tetragonal FeIr₄Ru₄ (I4/mmm, no. 139); r2SCAN; average Bader charge of Fe 0.70 e; average Bader charge of Ru 0.17 e; average Bader charge of Ir -0.34 e
monoclinic Ge₂MoSi₂Ti (C2, no. 5); r2SCAN; volume 15 Å³ per atom
monoclinic HfPt₂Se₃Te₃ (Cm, no. 8), two-dimensional (2D) nanosheet, 1 layer thick; rVV10; cleavage energy 0.4 J m-2
CaPdBN (P4/nmm), neutral B vacancy, B-rich; r2SCAN; defect formation energy 2.9 eV
orthorhombic SbSc₅ (Cmmm, no. 65), external pressure of 2 GPa; CHGNet 0.3.0 (machine-learned potential); volume 23 Å³ per atom
monoclinic CHf₃S₃ (P2₁/m, no. 11); r2SCAN; density of electronic states at εF 0.19 per eV per atom
tetragonal AgRh₃Sb₄Sr₂ (P4̄m2, no. 115); r2SCAN; Fermi-level DOS including spin-orbit effects 0.50 per eV per atom
K4EuGe2Se6 (C2); r2SCAN+rVV10; EFG tensor eigenvalue Vzz for Eu -2.98 ×10²¹ V/m²; EFG asymmetry parameter η at the Eu site 0.17; magnitude of e²qQ/h at the Eu site 65.0 MHz; highest zero-field quadrupole resonance frequency of the Eu nuclei 19.4 MHz; EFG tensor eigenvalue Vzz for Ge -5.54 ×10²¹ V/m²; EFG asymmetry parameter η at the Ge site 0.10
orthorhombic CrV₆W₅ (Immm, no. 71); r2SCAN; net magnetic moment μ 0.0 μB/atom
scheelite-type CaO₄Se; r2SCAN, of the electrons alone, at long wavelengths; n 1.763; double refraction 0.023
ferroelectric orthorhombic HfO₂, vacancy on the Hf sublattice (V_Hf); HSE06; (+/0) level relative to the valence band maximum 1.24 eV; (+/0) level's depth below the conduction band minimum 4.84 eV; (0/-) level relative to the valence band maximum 1.52 eV; (0/-) level's depth below the conduction band minimum 4.56 eV; (-/2-) level relative to the valence band maximum 1.74 eV; (-/2-) level's depth below the conduction band minimum 4.34 eV
tetragonal FeNi₅Pd₂ (I4/mmm, no. 139); r2SCAN; elastic stiffness C11 284 GPa; elastic stiffness C12 161 GPa; elastic stiffness C13 169 GPa; elastic stiffness C33 259 GPa; elastic stiffness C44 121 GPa; elastic stiffness C66 123 GPa
monoclinic Bi₂Pd₂Sr (P2₁/m, no. 11); r2SCAN+rVV10; EFG tensor eigenvalue Vzz for Sr 1.75 ×10²¹ V/m²; EFG asymmetry parameter η at the Sr site 0.59; magnitude of e²qQ/h at the Sr site 12.9 MHz; highest zero-field quadrupole resonance frequency of the Sr nuclei 2.09 MHz
monoclinic N₂O₃Zr₃ (Cm, no. 8); r2SCAN; electron density-of-states effective mass 2.2 m0; effective conduction band density of states (300 K) 8.4e+19 cm^-3; energy separation between the two lowest conduction bands 0.06 eV; hole eff. mass 1.5 m0; hole density-of-states effective mass 5.1 m0; NV (300 K) 2.9e+20 cm^-3
triclinic Hg₂STe₅Zn₄ (P1, no. 1), Al replacing Zn (Al_Zn) (site 4 of 4), on 1 of 12 sublattice sites; PET-OMat-S+D3(BJ) (machine-learned potential); substitutional energy 0.0 eV
rhombohedral CoF₆Pd (R3̄, no. 148), calculated at 600 K; r2SCAN+U; 50% quantile of the κL-weighted phonon frequency distribution 67 1/cm; 90% quantile of the κL-weighted phonon frequency distribution 160 1/cm